{"formula": "LiSeCN", "sg": "Pnma", "xc": "r2SCAN", "net moment [μB per formula unit]": 0.00}
{"formula": "Heusler Co2FeGe", "sg": "Fm-3m, No. 225", "xc": "LAK", "net moment [μB per formula unit]": 6.0}